DFT results

formula; space group; system; theory; result
Hf2MgO5; Cmcm; -; r²SCAN; "Fröhlich coupling constant α for electrons 1.88; polaron binding energy for electrons 152 meV; electron polaron mass 0.75 mₑ; valence-band Fröhlich constant 3.55; E_b (hole polaron) 300 meV; average LO phonon energy 79 meV"
ordered Ga0.5In0.5SbTe3; Imm2; -; SG4; mean atomic volume 29 Å³ per atom
Au2In3Sn; P-4m2; -; r2SCAN+rVV10; DOS within ~0.4 eV of E_F 0.329 states/eV per atom
SnIn6; R-3; (11-20) surface; r²SCAN; electron work function 4.0 eV